Computed values

formula & space group & theory & result \\
\hline
LaMgAuAl2 & Imm2 & r2SCAN meta-GGA & magnitude of the Mg quadrupole coupling constant 4.55 MHz; maximum magnesium nuclear quadrupole resonance (NQR) frequency 1.24 MHz \\
NaTl2MnCl5 & Cmc2_1, #36 & r2SCAN+U+rVV10 & magnitude of the Mn quadrupole coupling constant 14.9 MHz; maximum manganese nuclear quadrupole resonance (NQR) frequency 4.18 MHz \\
double perovskite Sr2MnTeO6 & P2_1/c, #14 & r2SCAN+U & magnitude of the Mn quadrupole coupling constant 2.45 MHz; maximum manganese nuclear quadrupole resonance (NQR) frequency 0.729 MHz; zz component of the Te electric-field-gradient tensor in its principal axis system 0.47 ×10²¹ V/m²; electric field gradient asymmetry η at the tellurium nucleus 0.07 \\
La4InGa2 & R-3m & r2SCAN meta-GGA & magnitude of the Ga quadrupole coupling constant 3.90 MHz; maximum gallium nuclear quadrupole resonance (NQR) frequency 1.95 MHz \\
In6GaBi2 & Amm2, #38 & r2SCAN+rVV10 & magnitude of the Bi quadrupole coupling constant 211 MHz; maximum bismuth nuclear quadrupole resonance (NQR) frequency 35.0 MHz \\
LiCaUF8 & I-4, #82 & r2SCAN+U & magnitude of the Ca quadrupole coupling constant 0.380 MHz; maximum calcium nuclear quadrupole resonance (NQR) frequency 0.081 MHz \\
RbBaInBr6 & P-31c & r2SCAN+rVV10 & magnitude of the Ba quadrupole coupling constant 36.5 MHz; maximum barium nuclear quadrupole resonance (NQR) frequency 18.3 MHz; zz component of the In electric-field-gradient tensor in its principal axis system -0.30 ×10²¹ V/m²; electric field gradient asymmetry η at the indium nucleus 0.00; magnitude of the In quadrupole coupling constant 5.58 MHz; maximum indium nuclear quadrupole resonance (NQR) frequency 0.931 MHz \\
V8Cr2Mn & C2/m, #12 & r2SCAN meta-GGA & magnitude of the Mn quadrupole coupling constant 4.10 MHz; maximum manganese nuclear quadrupole resonance (NQR) frequency 1.18 MHz \\
Y3IrAgAuIn3 & P-6, #174 & r2SCAN meta-GGA & magnitude of the In quadrupole coupling constant 185 MHz; maximum indium nuclear quadrupole resonance (NQR) frequency 30.5 MHz \\
Bi2AsS & R-3m, #166 & r2SCAN+rVV10 & magnitude of the As quadrupole coupling constant 42.1 MHz; maximum arsenic nuclear quadrupole resonance (NQR) frequency 21.1 MHz; zz component of the S electric-field-gradient tensor in its principal axis system 2.97 ×10²¹ V/m²; electric field gradient asymmetry η at the sulfur nucleus 0.00; magnitude of the S quadrupole coupling constant 4.98 MHz; maximum sulfur nuclear quadrupole resonance (NQR) frequency 2.49 MHz \\
CaGa2SnO6 & R-3, #148 & r2SCAN meta-GGA & magnitude of the O quadrupole coupling constant 2.45 MHz; maximum oxygen nuclear quadrupole resonance (NQR) frequency 0.706 MHz \\
MgMn3Pd4 & Fmmm & r2SCAN meta-GGA & magnitude of the Pd quadrupole coupling constant 68.6 MHz; maximum palladium nuclear quadrupole resonance (NQR) frequency 20.6 MHz \\
NaAmNb4O12 & I4/mmm, #139 & r2SCAN meta-GGA & magnitude of the Nb quadrupole coupling constant 31.4 MHz; maximum niobium nuclear quadrupole resonance (NQR) frequency 5.02 MHz \\
CuAl2O4 & I4_1/amd, #141 & r2SCAN+U & magnitude of the Al quadrupole coupling constant 3.24 MHz; maximum aluminum nuclear quadrupole resonance (NQR) frequency 0.860 MHz; zz component of the O electric-field-gradient tensor in its principal axis system 2.39 ×10²¹ V/m²; electric field gradient asymmetry η at the oxygen nucleus 0.64; magnitude of the O quadrupole coupling constant 1.48 MHz; maximum oxygen nuclear quadrupole resonance (NQR) frequency 0.416 MHz \\
La2EuSi2 & P4/mbm, #127 & r2SCAN meta-GGA & magnitude of the Eu quadrupole coupling constant 232 MHz; maximum europium nuclear quadrupole resonance (NQR) frequency 69.5 MHz; zz component of the Si electric-field-gradient tensor in its principal axis system 2.53 ×10²¹ V/m²; electric field gradient asymmetry η at the silicon nucleus 0.12 \\
RbBaGaF6 & P-31c, #163 & r2SCAN meta-GGA & magnitude of the Ba quadrupole coupling constant 66.2 MHz; maximum barium nuclear quadrupole resonance (NQR) frequency 33.1 MHz; zz component of the Ga electric-field-gradient tensor in its principal axis system 1.73 ×10²¹ V/m²; electric field gradient asymmetry η at the gallium nucleus 0.00; magnitude of the Ga quadrupole coupling constant 7.14 MHz; maximum gallium nuclear quadrupole resonance (NQR) frequency 3.57 MHz \\